Simulation summary

Ba2AlS4 (barium aluminum sulfide) (P21/m); r²SCAN+rVV10; DOS at the Fermi level: 0.078 per eV per atom
Ba8Pt3Si43 (R32); DFT-r2SCAN; DOS at the Fermi level: 0.23 per eV per atom